mBJ run on CaMnO3 (space group Pnma) (remark: not the ground state) finished: total magnetic moment = 3.0 μB per formula unit
LDA run on FeGaO6Zn3 (space group No. 160) (remark: another spin order may be lower) finished: total magnetic moment = 2.40 μB per formula unit
HSE06 run on silver selenide (space group No. 62) finished: total magnetic moment = 0.00 μB per formula unit
PBE run on strontium metatantalate (space group No. 41) finished: total magnetic moment = 0.00 μB per formula unit
r2SCAN+rVV10 run on Co2TaTe6 (space group No. 12) finished: total magnetic moment = 0.00 μB per formula unit
PBEsol run on BiIrO6Rb (space group No. 149) (remark: another spin order may be lower) finished: total magnetic moment = 0.96 μB per formula unit
r2SCAN run on FeMn2MoO6 (space group No. 146) (remark: doubtful: the run may have ended in a false, metastable or unconverged electronic or spin state) finished: total magnetic moment = 10.00 μB per formula unit
HSE06+D3 run on WSeS (space group P-3m1) finished: total magnetic moment = 0.00 μB per formula unit